Crystal, Symmetry, Method, Result
Ba2HfSnO6, Fm-3m, DFT-PBE, volume of the conventional unit cell (Z = 4) 587.6 Å³; volume per atom 14.69 Å³
MgCdS2, R3m, DFT-PBE, volume of the conventional unit cell (hexagonal axes) 294.4 Å³; number of atoms in the cell 12; volume per atom 24.53 Å³
Fe2Ni, Immm, PET-OMat-S (machine-learned potential), volume of the conventional unit cell (Z = 2) 69.01 Å³
ScZr2MgN, P4/mmm, HISS, volume of the conventional unit cell (5 atoms) 90.46 Å³
BaAg2AsTe4, I222, r2SCAN+rVV10, volume of the conventional unit cell (Z = 2) 512.6 Å³
SrMgLa2O5, Immm, DFT-r2SCAN, volume of the conventional unit cell 271.1 Å³; number of atoms in the cell 18
Ir4ZnB3, Amm2, DFT-r2SCAN, volume of the conventional unit cell (16 atoms) 183.8 Å³
WTiS4, Imma, DFT-PBEsol, volume of the conventional unit cell 422.8 Å³; number of atoms in the cell 24